DFT results

## Sc₂NbVSi₂ (P4̄m2)
r2SCAN+D3(BJ) results
remark: doubtful; another spin order may be lower
total spin moment: 1.21 μB/formula unit